YAlO3 perovskite | diffusion Monte Carlo on cohesion (with LDA's fixed nodes) | DMC cohesive energy 6.89 eV atom⁻¹
Yb3Si5(10-10) contact to rhombohedral Al2O3(0001) | r2SCAN+rVV10 with HSE06 band edges (remark: this method failed a lab check: a barrier's change between two metals on one substrate) | φBn 3.02 eV | φBp 5.17 eV
BaAgIn5 (P4/mmm) | r2SCAN | In 5p electron count per atom (filled states) 2.0 | centroid of the occupied In 5p PDOS (EF = 0) -2.65 eV
La5Mg8Sn8 (C2/m) | r2SCAN | plasma frequency 1.38 eV | rms electron group velocity at EF 2.52 ×10⁵ m/s | electrical resistivity times electron MFP 72.2 ×10⁻¹⁶ Ω m² | minimum plasma energy ħω_p 1.05 eV | largest principal value of ωp 1.78 eV | ρ0λ along the best axis 47.4 ×10⁻¹⁶ Ω m²
RbLiBr2 (Cmcm), (001) surface, ending in half a plane of RbLiBr over Br, from the bulk band edges | r2SCAN+rVV10 | surface electron affinity χ 0.90 eV
SrCdYTaO6 (F-43m), with the lattice vectors of SrMgYTaO6 | PBEsol (remark: doubtful: two programs disagree under PBEsol) | CBM effective mass 0.67 m0
PbHf0.5Ge0.5O3/BaHf0.5Ti0.5O3 interface on a (001) NdScO3 substrate | a dielectric-dependent hybrid + spin-orbit coupling | valence band step from BaHf0.5Ti0.5O3 to PbHf0.5Ge0.5O3 0.824 eV | calculated band gap of PbHf0.5Ge0.5O3 3.257 eV | calculated band gap of BaHf0.5Ti0.5O3 4.248 eV
o-Fe7C3 (Pnma) | HSE06+D3 (remark: perhaps far from converged in the k-mesh) | rigidity modulus μ of the isotropic aggregate 76.3 GPa | isotropic modulus of elasticity E 201 GPa | isotropic Poisson's ratio 0.319 | single-crystal elastic constant C11 287 GPa | single-crystal elastic constant C12 118 GPa | single-crystal elastic constant C13 106 GPa
RbCeS2 (R-3m) | r2SCAN+rVV10 | local magnetic moment on Ce 0.99 μB
sillenite-type Bi12TiO20 | r2SCAN | incompressibility 61 GPa
Pt8Ga2Sn (C2/m) | r2SCAN | plasma frequency 4.13 eV | rms electron group velocity at EF 4.68 ×10⁵ m/s | electrical resistivity times electron MFP 14.8 ×10⁻¹⁶ Ω m² | minimum plasma energy ħω_p 3.77 eV | largest principal value of ωp 4.71 eV | ρ0λ along the best axis 12.1 ×10⁻¹⁶ Ω m²
CsBe4P3 (P4/mmm) | r2SCAN+rVV10 | E_form -0.47 eV atom⁻¹
BaZnGa2Ge (Imm2) | r2SCAN | unscreened Drude plasma frequency ħω_p 3.49 eV | unscreened plasma energy (minimum over polarisation directions) 2.71 eV | lowest plasmon frequency 12.35 eV | total solar absorptance of an opaque surface 42 % | T_vis of a 10 nm film 17 % | spectral width of the indefinite-permittivity range 0.00 eV
Sr2HoOsO6 (C2/m) | r2SCAN | electron effective mass mn* (density of states) 1.9 m0 | electron effective density of states (Nc) at 300 K 6.6e+19 cm^-3 | ΔE to next CB (same spin) 0.47 eV | hole effective mass mh* 3.2 m0 | mh* (DOS) 5.1 m0 | effective density of states in the valence band at 300 K 2.9e+20 cm^-3
Cd2PbS2Te (P3m1) | PET-OMat-S (machine-learned potential) | lowest optical phonon frequency at Γ (imaginary shown as negative) 19.36 1/cm
Ba4AcIr3O12 (C2/m) | r2SCAN shifted to the HSE06 gap | calculated absorption threshold measured from the band-gap energy 0.04 eV | optical absorption edge at 10 μm⁻¹ (direct transitions only) 1.40 eV | 589 nm absorption coefficient due to k-conserving transitions 12 per μm | maximum theoretical PV efficiency for a 0.5-micrometer-thick absorber (direct absorption only) 32.3 %